* tetragonal GeO2: vdW-DF3-opt1 unit cell volume 57.02 Å³, number of formula units Z 2
* Hf3MoC2Si2 (space group P3m1): r2SCAN cell volume (Z = 1) 117.5 Å³
* AcCaNaCl6 (space group P-31c): r²SCAN+rVV10 unit cell volume (Z = 2) 529.2 Å³
* SnGeSe3 (space group P-31m): rev-vdW-DF2 unit cell volume 260.5 Å³, number of atoms in the cell 10